Calculated properties

Compound  Symmetry  Case  Functional  Remark  Result
YPdPtSi2  P4/nmm  -  r²SCAN  -  Y-site V_zz 2.88 ×10²¹ V/m²; asymmetry parameter of the electric field gradient at Y 0.00
TiAl(110)/InGaP2(001) [zincblende (100)] Schottky contact  -  -  r2SCAN+rVV10 with HSE06 band edges  this method failed a lab check: a barrier's change between two metals on one substrate  n-type Schottky barrier 0.76 eV; p-type Schottky barrier 1.02 eV
2H-MoS2  -  carbon–hydrogen defect pair (C_{S}–H_{i})  HSE06  shallow levels aren't counted  only stable defect charge -1 e
AgCl4K2Na  Imma  -  r2SCAN+rVV10 shifted to the HSE06 gap  -  n (E ∥ a, λ = 589 nm) 1.68; refractive index along the b axis at 589 nm 1.69; index of refraction for c-polarized light (589 nm) 1.68
α-As2BaZn2  Pnma  zinc-on-arsenic antisite, 4c position, (x, y, z) = (0.48, 0.25, 0.66), growth chemical potentials minimizing the defect's E_form  r2SCAN with HSE06 band edges  further charges may be stable  formation energy with the Fermi level at midgap 1.47 eV
I41/a SrAu2O4(100) on Fm-3m CsF(110)  -  -  r2SCAN+rVV10 with HSE06 band edges  -  valence band offset (SrAu2O4 relative to CsF) 1.86 eV; conduction band offset (SrAu2O4 relative to CsF) -2.35 eV
Al2S3  R-3c  -  r²SCAN  -  Al RMS displacement per axis at 0 K 0.051 Å; S RMS displacement per axis at 0 K 0.047 Å
O3Rb  P21  -  r2SCAN shifted to the HSE06 gap  -  threshold energy for direct absorption of 1 per micrometer 3.40 eV; calculated absorption onset relative to the band gap 0.17 eV; threshold energy for direct absorption of 10 per micrometer 3.42 eV; coefficient of direct absorption for 589 nm light 0.00 per μm; photovoltaic efficiency limit of a 0.5 μm film from direct optical transitions 0.6 %